Q: What does r2SCAN with spin–orbit coupling give for electron carriers in rhombohedral ordered CdSe0.25S0.75 (No. 160)?
A: The Seebeck coefficient α for a doping density of 1e+18/cm³ at 900 K is -395 μV K⁻¹, the Seebeck coefficient α for a doping density of 1e+19/cm³ at 900 K is -208 μV K⁻¹ and the Seebeck coefficient α for a doping density of 1e+20/cm³ at 900 K is -75 μV K⁻¹.

Task: estimate the r2SCAN with spin–orbit coupling result for p-type transport in rhombohedral AgAsSe2 (No. 166) (remark: The undoped crystal's own electrons and holes change the coefficient by 10 μV/K or more up to 10¹⁹ per cm³ at 300 K, up to 10²⁰ at 600 K and up to 10²⁰ at 900 K, and the second set's often at heavier doping and lower temperature too. Those values, of which some even have their sign reversed, hang on the gap, and on giving electrons and holes the same relaxation time. r2SCAN usually makes a gap too narrow. HSE06 gives these bands a gap of 0.36 eV).
Answer: Seebeck coefficient α for a doping density of 1e+18/cm³ at 900 K -20 μV K⁻¹, Seebeck coefficient α for a doping density of 1e+19/cm³ at 900 K -10 μV K⁻¹, Seebeck coefficient α for a doping density of 1e+20/cm³ at 900 K 78 μV K⁻¹ and Seebeck coefficient α for a doping density of 1e+21/cm³ at 900 K 145 μV K⁻¹

Task: estimate the r2SCAN with spin–orbit coupling result for electron carriers in hexagonal K2ReH9 (potassium nonahydridorhenate) (No. 189).
Answer: Seebeck coefficient α for a doping density of 1e+18/cm³ at 900 K -821 μV K⁻¹, Seebeck coefficient α for a doping density of 1e+19/cm³ at 900 K -623 μV K⁻¹, Seebeck coefficient α for a doping density of 1e+20/cm³ at 900 K -424 μV K⁻¹ and Seebeck coefficient α for a doping density of 1e+21/cm³ at 900 K -222 μV K⁻¹

Task: estimate the r2SCAN with spin–orbit coupling result for electron carriers in hexagonal Li2CuAs (No. 194) (remark: The undoped crystal's own electrons and holes change the coefficient by 10 μV/K or more up to 10²⁰ per cm³ at 300 K, up to 10²⁰ at 600 K and up to 10²¹ at 900 K, and the second set's often at heavier doping and lower temperature too. Those values, of which some even have their sign reversed, hang on the overlap, and on giving electrons and holes the same relaxation time. r2SCAN can close a real gap. HSE06 gives these bands no gap).
Answer: Seebeck coefficient α for a doping density of 1e+18/cm³ at 900 K 39 μV K⁻¹, Seebeck coefficient α for a doping density of 1e+19/cm³ at 900 K 39 μV K⁻¹, Seebeck coefficient α for a doping density of 1e+20/cm³ at 900 K 37 μV K⁻¹ and Seebeck coefficient α for a doping density of 1e+21/cm³ at 900 K -21 μV K⁻¹

Q: What does HSE06 with spin–orbit coupling give for electron carriers in trigonal Ba3SrNb2O9 (No. 164)?
A: The Seebeck coefficient α for a doping density of 1e+18/cm³ at 900 K is -775 μV K⁻¹, the Seebeck coefficient α for a doping density of 1e+19/cm³ at 900 K is -576 μV K⁻¹, the Seebeck coefficient α for a doping density of 1e+20/cm³ at 900 K is -378 μV K⁻¹ and the Seebeck coefficient α for a doping density of 1e+21/cm³ at 900 K is -181 μV K⁻¹.

Task: estimate the r2SCAN with spin–orbit coupling result for p-type transport in rhombohedral Rb2SrCr2O8 (No. 166).
Answer: Seebeck coefficient α for a doping density of 1e+18/cm³ at 900 K 841 μV K⁻¹, Seebeck coefficient α for a doping density of 1e+19/cm³ at 900 K 642 μV K⁻¹, Seebeck coefficient α for a doping density of 1e+20/cm³ at 900 K 444 μV K⁻¹ and Seebeck coefficient α for a doping density of 1e+21/cm³ at 900 K 250 μV K⁻¹

Task: estimate the HSE06 with spin–orbit coupling result for electrons in matlockite (PbClF) (P4/nmm).
Answer: Seebeck coefficient α for a doping density of 1e+18/cm³ at 900 K -586 μV K⁻¹, Seebeck coefficient α for a doping density of 1e+19/cm³ at 900 K -390 μV K⁻¹, Seebeck coefficient α for a doping density of 1e+20/cm³ at 900 K -217 μV K⁻¹ and Seebeck coefficient α for a doping density of 1e+21/cm³ at 900 K -128 μV K⁻¹

Task: estimate the r2SCAN with spin–orbit coupling result for p-type transport in monoclinic BaSn(PO4)2 (No. 12).
Answer: Seebeck coefficient α for a doping density of 1e+18/cm³ at 900 K 802 μV K⁻¹, Seebeck coefficient α for a doping density of 1e+19/cm³ at 900 K 604 μV K⁻¹, Seebeck coefficient α for a doping density of 1e+20/cm³ at 900 K 406 μV K⁻¹ and Seebeck coefficient α for a doping density of 1e+21/cm³ at 900 K 210 μV K⁻¹

Task: estimate the r2SCAN with spin–orbit coupling result for p-type transport in hexagonal CsMgI3 (cesium magnesium iodide) (No. 194).
Answer: Seebeck coefficient α for a doping density of 1e+18/cm³ at 900 K 771 μV K⁻¹, Seebeck coefficient α for a doping density of 1e+19/cm³ at 900 K 572 μV K⁻¹, Seebeck coefficient α for a doping density of 1e+20/cm³ at 900 K 376 μV K⁻¹ and Seebeck coefficient α for a doping density of 1e+21/cm³ at 900 K 190 μV K⁻¹

Task: estimate the HSE06 with spin–orbit coupling result for electrons in BaGeTeO6 (P312).
Answer: Seebeck coefficient α for a doping density of 1e+18/cm³ at 900 K -546 μV K⁻¹, Seebeck coefficient α for a doping density of 1e+19/cm³ at 900 K -349 μV K⁻¹ and Seebeck coefficient α for a doping density of 1e+20/cm³ at 900 K -166 μV K⁻¹

Q: What does HSE06 with spin–orbit coupling give for p-type transport in tetragonal Ba2Sr2As2O (No. 139)?
A: The Seebeck coefficient α for a doping density of 1e+18/cm³ at 900 K is 567 μV K⁻¹, the Seebeck coefficient α for a doping density of 1e+19/cm³ at 900 K is 376 μV K⁻¹, the Seebeck coefficient α for a doping density of 1e+20/cm³ at 900 K is 202 μV K⁻¹ and the Seebeck coefficient α for a doping density of 1e+21/cm³ at 900 K is 110 μV K⁻¹.

Task: estimate the HSE06 with spin–orbit coupling result for electron carriers in hexagonal Ba3SbBO3 (No. 194).
Answer: Seebeck coefficient α for a doping density of 1e+18/cm³ at 900 K -775 μV K⁻¹, Seebeck coefficient α for a doping density of 1e+19/cm³ at 900 K -576 μV K⁻¹, Seebeck coefficient α for a doping density of 1e+20/cm³ at 900 K -379 μV K⁻¹ and Seebeck coefficient α for a doping density of 1e+21/cm³ at 900 K -186 μV K⁻¹